First-principles data

TiH₂(101) on a BeS(110) substrate; r²SCAN+rVV10 with HSE06 band edges (remark: this method failed a lab check: a barrier's change between two metals on one substrate); electron injection barrier 1.27 eV; hole injection barrier 2.80 eV